Ge40Te34Se26 glass by r2SCAN+rVV10 (remark: a learned potential made the glass) → density 5.012 g/cm3, modulus of elasticity in tension 21.897 GPa, average coordination number 2.810, average bond length 2.563 Å, E_form -0.039 eV atom⁻¹
HfO2-ZrO2-SrO-Al2O3 glass (molar ratio 35.2:29.7:25.3:9.9) by r2SCAN+rVV10 (remark: a learned potential made the glass) → density 6.077 g/cm3, modulus of elasticity in tension 103.438 GPa, mean cationic coordination number ⟨CN⟩ 6.027, average bond length 2.204 Å, E_form -3.543 eV atom⁻¹
amorphous Ge39Te61 by a learned potential → density 5.421 g/cm3, atomic density 30.752 atoms/nm³, average coordination number 2.923
Cs2AuI (#63) by r²SCAN → density 4.911 g/cm3, a 5.251 Å, lattice constant b 28.30 Å, ⟨d⟩ from the I site to its 6 NNs 3.800 Å